Calculated properties

Task: estimate the r²SCAN result for BaAl3 (space group P63/mmc).
Answer: imaginary part of the dielectric constant due to interband transitions at 0.5 eV 60, imaginary part of the dielectric constant due to interband transitions at 0.75 eV 20, imaginary part of the dielectric constant due to interband transitions at 1 eV 11, imaginary part of the dielectric constant due to interband transitions at 1.25 eV 12, imaginary part of the dielectric constant due to interband transitions at 1.5 eV 15 and imaginary part of the dielectric constant due to interband transitions at 2 eV 17

Q: What does r²SCAN give for La2Pd4In3 (space group Cmce, no. 64)?
A: The imaginary part of the dielectric constant due to interband transitions at 0.5 eV is 79, the imaginary part of the dielectric constant due to interband transitions at 0.75 eV is 53, the imaginary part of the dielectric constant due to interband transitions at 1 eV is 34, the imaginary part of the dielectric constant due to interband transitions at 1.25 eV is 26, the imaginary part of the dielectric constant due to interband transitions at 1.5 eV is 22 and the imaginary part of the dielectric constant due to interband transitions at 2 eV is 15.